Calculated properties

HSE gives KPS3 (space group R3c) a calculated band-gap energy of 2.30 eV.
GLLB-SC predicts that ZnCdS2 (space group P-4m2) has a calculated band-gap energy of 2.81 eV.